PBEsol+D3 gives Na3SbS4 (space group I-43m) a unit cell volume (Z = 2) of 349.9 Å³.

DFT (r2SCAN) predicts that VWC (space group Pna21) has a unit cell volume of 139.6 Å³ and a number of atoms in the cell of 12.

r²SCAN+U predicts that Ni2Fe5RuO12 (space group R32) has a unit cell volume (hexagonal axes, Z = 6) of 1223 Å³.

hybrid DFT (HSE06) predicts that AlB2SbAs2 (space group Cm) (remark: doubtful: it relaxed to a cell whose proportions differ from the given one's by over 8%) has a unit cell volume (12 atoms) of 214.5 Å³ and a volume per atom of 17.87 Å³.